First-principles data

* Pd$_8$In$_2$Te in P4/mmm, tetragonal: Ziman's formula (on r2SCAN's electron-phonon coupling, with PBEsol's spin-orbit correction) rise of the phonon-limited resistivity with temperature at 300 K in r2SCAN, with any correction for spin-orbit coupling 0.348 % per K
* Zr2PbSi3 in Pmmn: Ziman's formula (on r2SCAN's electron-phonon coupling, with PBEsol's spin-orbit correction) rise of the phonon-limited resistivity with temperature at 300 K in r2SCAN, with any correction for spin-orbit coupling 0.380 % per K